Calculated properties

At the DFT-HSE06 level, tetragonal CuLaAg (P4/nmm, tetragonal) shows a unit cell volume of 139.9 Å³ and a number of atoms in the cell of 6.

According to PBE+D3(BJ), ilmenite-type magnesium metasilicate has a unit cell volume (hexagonal axes, 30 atoms) of 265.1 Å³.

According to r²SCAN+D3(BJ), Pt3STe3Se2 (R3) has a unit cell volume (hexagonal axes) of 594.9 Å³ and a number of formula units Z of 3.

At the DFT-r2SCAN level, monoclinic CrMnF<sub>5</sub> (C2/c, monoclinic) shows a unit cell volume (28 atoms) of 359.2 Å³ and a volume per atom of 12.83 Å³.

At the DFT-HSE06 level, rhombohedral Hg<sub>3</sub>PbTe<sub>4</sub> (R3m, rhombohedral) shows a unit cell volume (hexagonal axes, 24 atoms) of 917.5 Å³ and a volume per atom of 38.23 Å³.

At the LAK level, CuAu-ordered InGaSb<sub>2</sub> (P-4m2, tetragonal) shows a unit cell volume of 136.6 Å³ and a number of atoms in the cell of 4.

At the rSCAN level, tetragonal strontium titanium trioxide (I4/mcm, tetragonal) shows a unit cell volume (Z = 4) of 238.8 Å³.

According to r²SCAN+rVV10, tetragonal TeBr<sub>2</sub>Cl<sub>2</sub> (I-42m, tetragonal) has a unit cell volume of 1262 Å³ and a number of formula units Z of 8.

According to SevenNet-0 (machine-learned potential), IrMoO5 (Amm2) has a unit cell volume of 192.3 Å³ and a number of atoms in the cell of 14.

At the DFT-r2SCAN level, rhombohedral VTi<sub>2</sub>AlO<sub>6</sub> (R3, rhombohedral) shows a unit cell volume (hexagonal axes) of 296.1 Å³, a number of atoms in the cell of 30 and a volume per atom of 9.870 Å³.

According to DFT-PBEsol, tetragonal Al<sub>2</sub>At<sub>3</sub> (I4<sub>1</sub>/amd, tetragonal) has a unit cell volume (Z = 4) of 693.6 Å³.

According to r²SCAN+rVV10, rhombohedral InSbSnS (R3m, rhombohedral) has a unit cell volume (hexagonal axes, Z = 3) of 361.6 Å³.

According to DFT-r2SCAN, rhombohedral Al<sub>2</sub>In<sub>3</sub>P<sub>3</sub>As<sub>2</sub> (R3m, rhombohedral) has a unit cell volume (hexagonal axes) of 736.8 Å³ and a number of atoms in the cell of 30.

At the DFT-PBE level, Ti5B4S3 (P-6m2) shows a unit cell volume (12 atoms) of 138.1 Å³.

According to DFT-r2SCAN, rhombohedral PtRh (R-3m, rhombohedral) has a unit cell volume (hexagonal axes) of 87.06 Å³ and a number of atoms in the cell of 6.

At the r²SCAN+U+rVV10 level, monoclinic Fe<sub>5</sub>Te<sub>2</sub>I<sub>8</sub> (Cm, monoclinic) shows a unit cell volume of 996.3 Å³, a number of atoms in the cell of 30 and a volume per atom of 33.21 Å³.